Simulation summary

Ga6GeAs4Te5 (Imm2) | r2SCAN | net moment per formula unit 0.00 μB